Calculated properties

Within r²SCAN, stannite ZnAg$_{2}$SnTe$_{4}$ is found to have a lowest optical phonon at the zone centre (negative if imaginary) of 33.84 cm⁻¹.
The (10-14) surface of TlYTe2 in R-3m (ending in Te over TlY, from the bulk band edges) was studied in HSE, where its surface electron affinity equals 3.06 eV.